Calculated properties

At the PBE level, NpHg in P4/mmm shows a total spin moment per formula unit of 0.00 μB.
According to r2SCAN, Li3Os3PdO8 in R-3m (remark: another spin order may be lower) has a total magnetic moment of 3.0 μB/formula unit.
At the r2SCAN level, Ta6Mn5Fe in Immm shows a magnetic moment per formula unit of 0.00 μB.
According to r²SCAN+rVV10, Cu4WSe5 in I-4 has a magnetic moment per formula unit of 0.00 μB.
At the r2SCAN level, Na2SrGeSb2(PO4)6 in C2/c shows a total spin moment per formula unit of 0.00 μB.
According to r2SCAN, CaMnZnSb2 in P-3m1 has a magnetic moment per formula unit of 0.00 μB.
At the PBEsol+SOC level, CoPtNi2Al4 in P4mm shows a net moment of 0.38 μB per formula unit.
According to r²SCAN+U, CaNiP2O7 in P-1 has a total magnetic moment of 0.00 μB/formula unit.
According to r2SCAN, Np3Si2 in P4/mbm has a net moment of 13.72 μB/formula unit.
According to PBE, rubidium copper trichloride in Pbcn has a magnetic moment per formula unit of 0.00 μB.
At the r2SCAN level, KSc17Se25 in Cm shows a net magnetic moment per formula unit of 0.00 μB.
According to PBE+U, Na2CoV3O8 in R3c has a magnetic moment per formula unit of 0.00 μB.
At the r2SCAN level, Mg4Sc5Ti3S16 in R-3m (remark: the magnetic order is undecided) shows a net magnetic moment of 3.00 μB/formula unit.
According to r²SCAN+U, Cs2Co3O6 in P1 has a total magnetic moment per formula unit of 0.00 μB.
At the r2SCAN level, CePtZn in Pnma (remark: the magnetic order is undecided) shows a net moment of 1.0 μB/formula unit.
At the r2SCAN level, V4WMn in P2/m shows a net magnetic moment per formula unit of 0.00 μB.